First-principles data

formula	space group	case	theory	longest Sb–neighbour distance in the first coordination sphere [Å]	avg. transverse strain εT [%]
monoclinic Sb4As2TeS3	Cm	-0.8% uniaxial strain parallel to [010]	HSE06+D3	2.816	0.340